Calculated properties

## Pt2ZrSe4 (space group R-3m, No. 166)
r²SCAN+rVV10 results
net moment: 0.00 μB/formula unit

## BiVO3 (space group R3c, No. 161)
LAK results
net moment: 2.0 μB/formula unit

## Li3MnH6 (space group R3, No. 146)
r²SCAN results
net moment: 2.0 μB/formula unit

## Pt5InP (space group P4/mmm, No. 123)
r²SCAN results
net moment: 0.00 μB/formula unit

## KCa13Sb7 (space group P4/nmm, No. 129)
r²SCAN+rVV10 results
net moment: 0.00 μB/formula unit

## La2GaGe2 (space group Cmcm)
r²SCAN results
net moment: 0.54 μB/formula unit

## MnCoAl2 (space group P4/mmm, No. 123)
r²SCAN results
net moment: 2.53 μB/formula unit

## 6R-calcium digermanide
r²SCAN results
net moment: 0.00 μB/formula unit

## O3-nickel dioxide
r²SCAN+U results
net moment: 0.00 μB/formula unit

## MgRu (space group Pm-3m, No. 221)
GGA-PBE results
net moment: 0.00 μB/formula unit

## tantalum oxynitride (space group Pca2_1, No. 29)
r²SCAN results
net moment: 0.00 μB/formula unit

## TlSnIrBr6 (space group R3, No. 146)
vdW-DF-cx results
net moment: 0.00 μB/formula unit